Calculated properties

Task: estimate the a photovoltaic cell's simulation (drift-diffusion, with HSE06's gap and AMSET on r2SCAN's bands) result for RhSbAs (space group P21/c).
Answer: photovoltaic efficiency η in sunlight 0.281 %, FF (solar illumination) 28 %, Jsc/Pin under sunlight 466 mA/W and Voc (solar illumination) 0.02 V